DFT results

A thin (001)-oriented layer of Mn₄Al₃ (approximately 10 Å thick, {100} in cubic notation) was studied in PBEsol+DMFT, where its computed band gap equals 0.00 eV.

Hf5P2Te4 (space group R-3m) was studied in HSE06 hybrid DFT, where its computed band gap equals 0.00 eV.

Within HSE06 hybrid DFT, Ca₄AuBiO (space group I4mm, No. 107) is found to have a computed band gap of 0.00 eV.

Within r2SCAN meta-GGA, Yb2Ge (space group Pnma) is found to have a computed band gap of 0.00 eV.

MnVSe₄ (space group P2/m, No. 10) was studied in rVV10, where its computed band gap equals 0.00 eV.

Within HSE06 hybrid DFT, MgNb₄VO₁₂ (space group P1, No. 1) is found to have a computed band gap of 1.69 eV.

InFeF6 (space group P-1) (-1% uniaxial strain along [11-20]) was studied in PBEsol0, where its computed band gap equals 5.84 eV.

Within optPBE-vdW, CsRbBr₂F₂ (space group I4mm, No. 107) (pressurized to 3 GPa) is found to have a computed band gap of 2.23 eV.

Within HSE06 hybrid DFT, C₁₀H₁₆AgF₆N₄P (space group C2/c, No. 15) is found to have a computed band gap of 3.52 eV.

Within HSE06 hybrid DFT, Y₃ScO₆ (space group R3̄, No. 148) is found to have a computed band gap of 6.22 eV.

Within r2SCAN meta-GGA, SrCa₂Cu₂Ge₂ (space group R3̄m, No. 166) is found to have a computed band gap of 0.00 eV.

Within HSE06+D3, C₄O₂S₄ (space group P2₁/c, No. 14) is found to have a computed band gap of 3.55 eV.

Within HSE06 hybrid DFT, Li2YZrF8 (space group I-4) is found to have a computed band gap of 2.73 eV.

CsTlAg₂F₆ (space group R3, No. 146) was studied in HSE06 hybrid DFT, where its computed band gap equals 2.50 eV.

Ga3AlP4 (space group I-42m) was studied in an optimally tuned hybrid with spin-orbit coupling, where its computed band gap equals 2.39 eV.

Within r2SCAN meta-GGA, indium antimonate (space group I4₁md, No. 109) (without spin polarization) is found to have a computed band gap of 1.15 eV.